Calculated properties

1. SnSi2 [P2/m]: PBEsol lowest ω_opt(Γ) (< 0 if imaginary) 47.13 cm-1, average lattice thermal conductivity at room temperature 18.67 W/m·K, orientation-averaged phonon thermal conductivity at room temperature for isotopically pure material 19.97 W/m·K
2. tetragonal MgHgSn2P4 [I-4, No. 82]: vdW-DF-cx lowest ω_opt(Γ) (< 0 if imaginary) 47.59 cm-1
3. rhombohedral Ge4SSeTe2 [R3m, No. 160], at 6 GPa: PET-MAD-S 1.6 (machine-learned potential) lowest ω_opt(Γ) (< 0 if imaginary) 46.54 cm-1
4. BaCaZn2In2 [P-3m1]: PBEsol lowest ω_opt(Γ) (< 0 if imaginary) 60.14 cm-1
5. rhombohedral Ga3AlPAs3 [R3m, No. 160], at 2 GPa: r²SCAN lowest ω_opt(Γ) (< 0 if imaginary) 53.29 cm-1
6. Mo2GaC [R3m]: PBEsol lowest ω_opt(Γ) (< 0 if imaginary) 117.7 cm-1, phonon resistivity ρ_ph perpendicular to c at room temperature 13.31 micro-ohm cm, phonon-induced electrical resistivity in the c direction at room temperature 38.45 micro-ohm cm, electron-phonon interaction constant lambda 0.384, electron mean free path at room temperature 6.720 nm
7. Hf3Si2 [P4/mbm], +1% biaxial strain in the (001) plane: PET-OMat-S (machine-learned potential) lowest ω_opt(Γ) (< 0 if imaginary) 97.95 cm-1
8. trigonal WPtS3Te [P3m1, No. 156], on the lattice of VPtS3Te: r²SCAN+rVV10 lowest ω_opt(Γ) (< 0 if imaginary) 23.83 cm-1
9. tetragonal MnAlPb [P4/nmm, No. 129]: LDA (remark: doubtful) lowest ω_opt(Γ) (< 0 if imaginary) 74.94 cm-1
10. trigonal SnSi3 [P3m1, No. 156], -2% uniaxial strain along [0001]: PBEsol lowest ω_opt(Γ) (< 0 if imaginary) 56.32 cm-1, average lattice thermal conductivity at room temperature 40.47 W/m·K, κ_L (⊥ c, 300 K) 48.14 W/m·K, κ_ph ∥ c at room temperature 25.14 W/m·K, orientation-averaged phonon thermal conductivity at room temperature for isotopically pure material 44.89 W/m·K
11. tetragonal ZrPtPd2 [P4/mmm, No. 123]: MACE-MPA-0 (machine-learned potential) lowest ω_opt(Γ) (< 0 if imaginary) 124.8 cm-1
12. hexagonal HfTa2Nb3N6 [P-6m2, No. 187]: PET-OMat-S (machine-learned potential) lowest ω_opt(Γ) (< 0 if imaginary) 69.03 cm-1
13. tetragonal PbMg2H6 [P4/mmm, No. 123]: r²SCAN lowest ω_opt(Γ) (< 0 if imaginary) -167.1 cm-1
14. monoclinic YBiO4 [C2/c, No. 15]: PBEsol lowest ω_opt(Γ) (< 0 if imaginary) 99.33 cm-1
15. rhombohedral NaSc2BiO6 [R3, No. 146], at 8 GPa: PBEsol lowest ω_opt(Γ) (< 0 if imaginary) 156.6 cm-1
16. cubic Ti5Mo3 [Im-3m, No. 229]: PBEsol lowest ω_opt(Γ) (< 0 if imaginary) -35.70 cm-1
17. orthorhombic Au3Ag [Pmm2, No. 25]: r²SCAN lowest ω_opt(Γ) (< 0 if imaginary) 45.28 cm-1
18. SrGaN [P4/nmm], -3% uniaxial strain along [100], other dimensions held: MACE-MPA-0 (machine-learned potential) lowest ω_opt(Γ) (< 0 if imaginary) 62.77 cm-1
19. trigonal CV2 [P-3m1, No. 164]: PBEsol lowest ω_opt(Γ) (< 0 if imaginary) 226.8 cm-1
20. rhombohedral Sn4SSeTe2 [R-3m, No. 166], at 3 GPa: PBEsol lowest ω_opt(Γ) (< 0 if imaginary) 51.99 cm-1
21. hexagonal Zr2InN [P63/mmc, No. 194], +2% biaxial strain in the (11-20) plane: HSE06 lowest ω_opt(Γ) (< 0 if imaginary) 61.28 cm-1
22. rhombohedral Ta2CoAl3 [R-3m, No. 166]: SevenNet-l3i5 (machine-learned potential) lowest ω_opt(Γ) (< 0 if imaginary) 70.20 cm-1
23. BaPd4O8 [R-3m]: PET-OMat-S (machine-learned potential) lowest ω_opt(Γ) (< 0 if imaginary) -138.5 cm-1
24. tetragonal GaAl2N3 [P4/nmm, No. 129]: PBEsol lowest ω_opt(Γ) (< 0 if imaginary) 148.8 cm-1, average lattice thermal conductivity at room temperature 19.87 W/m·K, κ_L (⊥ c, 300 K) 22.54 W/m·K, κ_ph ∥ c at room temperature 14.54 W/m·K, orientation-averaged phonon thermal conductivity at room temperature for isotopically pure material 19.96 W/m·K
25. trigonal AlAsSiSe [P3m1, No. 156], +2% uniaxial strain along [11-20], other dimensions held: HSE06+D3 lowest ω_opt(Γ) (< 0 if imaginary) 68.87 cm-1
26. tetragonal In2Al2SbAs3 [P-4m2, No. 115]: r²SCAN lowest ω_opt(Γ) (< 0 if imaginary) 39.71 cm-1
27. CaRuPtSi2 [I-4m2]: PBEsol lowest ω_opt(Γ) (< 0 if imaginary) 144.9 cm-1
28. orthorhombic TaNbAsP [Pmm2, No. 25], -3% biaxial strain in the (001) plane: r²SCAN lowest ω_opt(Γ) (< 0 if imaginary) 67.92 cm-1
29. tetragonal KBiSe2 [P4/mbm, No. 127]: PBEsol lowest ω_opt(Γ) (< 0 if imaginary) -63.28 cm-1
30. orthorhombic AuSb2 [Pnnm, No. 58], on the lattice of PdSb2: r²SCAN lowest ω_opt(Γ) (< 0 if imaginary) 41.05 cm-1
31. CdHfAs2 [R-3m]: PBEsol lowest ω_opt(Γ) (< 0 if imaginary) 63.15 cm-1
32. tetragonal Pd2CuAl3 [P4/mmm, No. 123]: PBEsol lowest ω_opt(Γ) (< 0 if imaginary) 91.52 cm-1, phonon resistivity ρ_ph perpendicular to c at room temperature 8.139 micro-ohm cm, phonon-induced electrical resistivity in the c direction at room temperature 13.08 micro-ohm cm, electron-phonon interaction constant lambda 0.369, electron mean free path at room temperature 14.04 nm